With r2SCAN+rVV10, we obtain for I23 Bi12SiO20(110) on I-42d SiO2(100) a shortest interatomic distance across the interface of 1.62 Å. With r2SCAN with spin–orbit coupling, we obtain for conduction-band electrons in antimonselite (antimony selenide) (remark: The undoped crystal's own electrons and holes change the coefficient by 10 μV/K or more up to 10¹⁸ per cm³ at 900 K, and the second set's often at heavier doping and lower temperature too. Those values hang on the gap, and on giving electrons and holes the same relaxation time. r2SCAN usually makes a gap too narrow. HSE06 gives these bands a gap of 1.31 eV) a thermopower at 900 K for a doping level of 1e+18 cm⁻³ of -565 uV/K, a thermopower at 900 K for a doping level of 1e+19 cm⁻³ of -442 uV/K, a thermopower at 900 K for a doping level of 1e+20 cm⁻³ of -248 uV/K and a thermopower at 900 K for a doping level of 1e+21 cm⁻³ of -84 uV/K. With r2SCAN+rVV10, we obtain for La6As2TeS3 [C2/m] an ω_p of 3.22 eV, a root mean square (RMS) electron velocity on the Fermi surface of 5.13 ×10⁵ m/s, a ρλ of 25.6 ×10⁻¹⁶ Ω m², a smallest intraband plasma frequency of 2.94 eV, a plasma frequency along the direction where it is highest of 3.36 eV and an electrical resistivity times electron mean free path (ρ·λ) for transport along the best axis of 23.9 ×10⁻¹⁶ Ω m². With r2SCAN meta-GGA, we obtain for Ca₂Ag₄Ga₅ [Immm] a formation energy from the elements of -0.25 eV/atom.